DFT results

When V4AlGeC2 in P-6m2 is calculated with DFT-r2SCAN, the magnitude of CQ(Ge) is 85.9 MHz, the highest pure quadrupole resonance frequency of germanium is 14.3 MHz, the carbon electric field gradient (Vzz) is 0.05 ×10²¹ V/m² and the η of the EFG at C is 0.00. We ran DFT-r2SCAN on Al3Cu2NiHfSc2 in Amm2, orthorhombic and found that its DOS within ~0.2 eV of EF is 0.524 states/eV per atom. When MgRhAgGa in F-43m is calculated with DFT-PBEsol, the lowest optical-branch frequency at the BZ center (negative for an imaginary mode) is 114.7 1/cm, the electron-phonon interaction constant lambda is 0.494 and the conduction-electron mean free path at 300 K is 9.041 nm. We ran DFT-r2SCAN on the (001) Ga6Cr2Zr3 surface in Pmmn, orthorhombic and found that its E_surf is 1.7 J/m². When Zn7Au4Ba3 in C2/m, monoclinic is calculated with DFT-r2SCAN, the mean atoms-in-molecules (AIM) charge on Ba is 1.29 e, the mean atoms-in-molecules (AIM) charge on Au is -1.06 e and the mean atoms-in-molecules (AIM) charge on Zn is 0.05 e. We ran r2SCAN+D3(BJ) on C2H3AgClN in P2_1/m, monoclinic (at 3 GPa) and found that its longest Cl bond length in the first coordination shell is 2.525 Å and its relative change in volume ΔV/V0 is -12.76 %. We ran DFT-r2SCAN on Mg3PN in R-3c, rhombohedral and found that its magnesium electric field gradient (Vzz) is -4.32 ×10²¹ V/m², its η of the EFG at Mg is 0.22, its magnitude of CQ(Mg) is 20.8 MHz, its highest pure quadrupole resonance frequency of magnesium is 6.17 MHz, its phosphorus electric field gradient (Vzz) is 0.54 ×10²¹ V/m² and its η of the EFG at P is 0.00. When Ac2Sr3N4 in C2/m, monoclinic is calculated with DFT-r2SCAN, the actinium electric field gradient (Vzz) is -80.5 ×10²¹ V/m² and the η of the EFG at Ac is 0.35. We ran DFT-r2SCAN on CaZrGeO5 in P-1 and found that its one-dimensional rms displacement of Ca atoms at 298 K is 0.104 Å, its one-dimensional rms displacement of Zr atoms at 298 K is 0.067 Å, its one-dimensional rms displacement of Ge atoms at 298 K is 0.067 Å and its one-dimensional rms displacement of O atoms at 298 K is 0.090 Å. When PdLa2SiO6 in C2/c, monoclinic is calculated with DFT-r2SCAN, the ρ is 5.93 g/cm3, the energy above the lowest-energy combination of other phases is 145 meV per atom and the atomization energy per atom is 6.22 eV per atom. When H substituting for N in a-N40O20Si40 (mean over sites) is calculated with DFT-HSE06 (remark: this method missed its lab check in oxides; a learned potential made the glass; often inside a band), the vertical charge transition level above the VBM, charge +1 to +2 is -0.30 eV and the vertical trap depth below the conduction band edge for q = +1 → +2 is 4.88 eV. When AgK2GeBr5 in Cmc2_1, orthorhombic is calculated with r2SCAN+rVV10, the mean atoms-in-molecules (AIM) charge on K is 0.85 e, the mean atoms-in-molecules (AIM) charge on Ag is 0.44 e, the mean atoms-in-molecules (AIM) charge on Ge is 1.01 e and the mean atoms-in-molecules (AIM) charge on Br is -0.63 e. We ran DFT-r2SCAN on PtMg5 in P-62m, hexagonal and found that its number of electrons per f.u. not assigned to any atom is 2.11. We ran DFT-r2SCAN on Sc8As4PS3 in R-3m, rhombohedral and found that its maximum phonon energy is 40 meV. When UBr3F in C2/m, monoclinic is calculated with r2SCAN+rVV10, the volume is 29 A^3/atom. We ran DFT-r2SCAN on AgCNH2S2 in I-42d and found that its ⟨V_Bader⟩(Ag) is 20.2 Å3, its ⟨V_Bader⟩(C) is 8.9 Å3, its ⟨V_Bader⟩(N) is 16.1 Å3, its ⟨V_Bader⟩(H) is 2.7 Å3 and its ⟨V_Bader⟩(S) is 23.2 Å3.